Q: What does r²SCAN give for Ni₂GaO₄ (space group Fd3̄m) (remark: the crystal is unstable)?
A: The energy cost of O₂ loss is 1.03 eV per molecule.